r²SCAN predicts that Sr4Bi6O19 (space group I23) (remark: signs depend on the cell's orientation) has a SHG coefficient d14 of 0.31 pm/V.
r2SCAN with spin–orbit coupling predicts that p-type conduction in NZP-type CaTi4(PO4)6 (remark: The holes are so heavy that they may hop rather than move in bands, which the calculation assumes) has a thermopower S with 1e+18 carriers/cm³ at 600 K of 822 μV/K, a thermopower S with 1e+19 carriers/cm³ at 600 K of 623 μV/K, a thermopower S with 1e+20 carriers/cm³ at 600 K of 424 μV/K and a thermopower S with 1e+21 carriers/cm³ at 600 K of 222 μV/K.
PBEsol+DMFT at 600 K with a fixed double counting, paramagnetic predicts that BaNiN (space group Pnma) has a DMFT spectral gap in the paramagnetic state of 0.0 eV, a ratio of the DMFT effective mass to the band mass of 1.71, a Sommerfeld constant per formula unit calculated within DMFT of 8.6 mJ/(mol K²), a largest equal-time local moment ⟨m_z²⟩^(1/2) from dynamical mean-field theory (DMFT) of 1.09 Bohr magnetons and a largest long-lived local moment of the paramagnet along a single axis from dynamical mean-field theory of 0.27 Bohr magnetons.
r²SCAN predicts that intermetallic Hf2MnZn6 (space group P-3m1) has an absolute value of eQV_zz/h at the manganese nucleus of 11.7 MHz, a highest-frequency Mn NQR line of 3.48 MHz, a zz component of the Zn electric-field-gradient tensor in its principal axis system of 2.09 ×10²¹ V/m², an EFG asymmetry parameter η at the Zn site of 0.20, an absolute value of eQV_zz/h at the zinc nucleus of 6.17 MHz and a highest-frequency Zn NQR line of 1.84 MHz.
r2SCAN, harmonic gives LiAl4O5(OH)3 (space group R3m) a min. optical phonon freq. at Γ (DFT-r2SCAN, neg. if imag.) of 48 cm-1, a highest zone-centre mode frequency from r²SCAN, neglecting LO–TO splitting of 2360 cm-1, a lowest cell-doubling phonon frequency (r2SCAN, negative if imaginary) of 26 cm-1, a r2SCAN imaginary soft-mode frequency (most negative value, 0 if none) of 0 cm-1, a r²SCAN maximum phonon frequency ω_max of 2361 cm-1 and an average phonon frequency (r2SCAN) of 645 cm-1.
r2SCAN+rVV10 with HSE06 band edges gives interstitial Dy in KDyS2 (space group R-3m) (in the growth that favours it most) (remark: further charges may be stable) a formation energy at the VBM for charge state 0 of 4.70 eV.
PBEsol predicts that intermetallic Y3CoZn2 (space group P4/mmm) (under 1 GPa) has a spin polarization near the Fermi level of -11.46 %, a maximum atom-resolved spin moment of 0.703 Bohr magnetons, a magneto-crystalline anisotropy energy per atom (positive values indicate an easy axis) of 0.006 meV per atom, a volumetric magnetocrystalline anisotropy Kmc (positive for easy axis, negative for easy plane) of 0.049 MJ/m³ and an orbital contribution to the magnetic moment of the most magnetic element of 0.052 Bohr magnetons.
r²SCAN predicts that intermetallic Sc3AuZn8 (space group R3m) has an energy width ΔE of the hyperbolic window of 0.00 eV and a mean interband ε″ (800–2500 nm) of 53.